First-principles data

r2SCAN gives Pd₃ZrSc [C2/m] an interband ε2 (0.5 eV) of 57, an interband ε2 (0.75 eV) of 40, an interband ε2 (1 eV) of 29, an interband ε2 (1.25 eV) of 25, an interband ε2 (1.5 eV) of 19 and an interband ε2 (2 eV) of 13. r2SCAN with HSE06 band edges gives an O monovacancy in Ti₂HfCaO₇ [P1̄] (2i site at (0.07, 0.22, 0.79), under the growth conditions most favorable for the defect) (remark: further charges may be stable) a formation energy with Fermi level at valence band top (charge +2) of -7.09 eV, a formation energy with Fermi level at valence band top (charge +1) of -3.37 eV and a formation energy with Fermi level at valence band top (charge 0) of 1.08 eV. r2SCAN gives NiNpSi₃ [I4mm] a colour CIELAB (L*) of 78, a colour CIELAB (a*) of 1, a colour CIELAB (b*) of 0.00 and a colour CIELAB (C*) of 1. r2SCAN gives the (221) surface of IrMo₂B₂ [Pnnm] (outermost layer B, subsurface Mo₂B) a tensile surface stress averaged over directions of 4.6 N/m. r2SCAN+rVV10 gives C₂₄H₂₈Nd₂O₂₆ [P1̄] (remark: 4f levels left out) a calculated least direct gap of 2.16 eV. r2SCAN+rVV10 shifted to the HSE06 gap gives RbCaI3 [Cmcm] a refractive index at 589 nm (along a) of 1.92, a refractive index at 589 nm (along b) of 1.91 and a refractive index at 589 nm (along c) of 1.92. r2SCAN+rVV10 gives Ag₃CsSe₂ [C2/m] an electrons per atom (filled shells, Cs 5p) of 6.0, a band centre from the valence band top (filled shells, Cs 5p) of -8.78 eV, an electrons per atom (filled shells, Ag 4d) of 9.8, a band centre from the valence band top (filled shells, Ag 4d) of -4.01 eV, an electrons per atom (filled shells, Se 4p) of 5.0 and a band centre from the valence band top (filled shells, Se 4p) of -2.57 eV. r2SCAN gives In₂Ti₄CN [P3̄m1] an interband ε2 (0.5 eV) of 32, an interband ε2 (0.75 eV) of 40, an interband ε2 (1 eV) of 31, an interband ε2 (1.25 eV) of 25, an interband ε2 (1.5 eV) of 24 and an interband ε2 (2 eV) of 20. PBEsol predicts that Fe₂ZrSi₂ [I4/mmm] has a lowest optical phonon at the zone centre (negative if imaginary) of 161.7 cm⁻¹. r2SCAN predicts that AgTlSe [Pnma] has an elastic constant (C11) of 48.5 GPa, an elastic constant (C12) of 36.7 GPa, an elastic constant (C13) of 36.9 GPa, an elastic constant (C22) of 70.3 GPa, an elastic constant (C23) of 45.6 GPa and an elastic constant (C33) of 58.9 GPa. HSE06 + spin-orbit coupling gives holes in AgAsS2 [R-3] a Seebeck coefficient at 600 K (doping 1e+18 per cm³) of 768 μV/K, a Seebeck coefficient at 600 K (doping 1e+19 per cm³) of 569 μV/K, a Seebeck coefficient at 600 K (doping 1e+20 per cm³) of 371 μV/K and a Seebeck coefficient at 600 K (doping 1e+21 per cm³) of 170 μV/K. MACE-MPA-0 (machine-learned potential) predicts that Sn₂Co₂ZrLa [P3̄m1] has a shear modulus (Hill average) of 62.05 GPa, a Young's modulus (Hill average) of 156.0 GPa, an elastic constant C11 of 203.6 GPa, an elastic constant C12 of 75.05 GPa, an elastic constant C13 of 67.30 GPa and an elastic constant C33 of 149.2 GPa. r2SCAN predicts that Na2Ga2GeS6 [Fdd2] has a bulk over shear modulus of 2.91, a longitudinal sound speed of 3.83 km/s, a transverse sound speed of 1.86 km/s, a mean sound speed of 2.09 km/s, a Debye temperature of 217 K and a minimum lattice thermal conductivity of 0.51 W/(m K). r2SCAN gives SnAu₂Ca₅ [I4/mcm] a states at the Fermi level of 0.50 per eV per atom. r2SCAN shifted to the HSE06 gap gives ZnNa₂SbH [P2₁/m] a refractive index at long wavelengths of 2.73, an electronic permittivity of 7.44, a refractive index at 589 nm of 3.50, a birefringence at long wavelengths of 0.541, a birefringence at 589 nm of 1.139 and an onset of direct absorption at 1 per μm of 2.29 eV. HSE06 gives Zn₃CdSeTeS₂ [Amm2] a mean distance from S to its 4 nearest neighbours of 2.436 Å.